| Crystal | Space group | Case | Functional | Full width at half maximum of the defect emission at 300 K [eV] | Total Huang-Rhys (HR) factor of the defect centre |
|---|---|---|---|---|---|
| MoNb2O8 | P1 | ruthenium replacing molybdenum (Ru_Mo) | the study of a defect (r2SCAN, along one configuration coordinate) | 0.60 | 9.0 |
| OZn | - | silver replacing zinc (Ag_Zn) | the study of a defect (r2SCAN, along one configuration coordinate) | 0.51 | 11.5 |
| NiAs-type MgTe | P63/mmc | N on Te's site | the study of a defect (r2SCAN+rVV10, along one configuration coordinate) | 0.30 | 12.0 |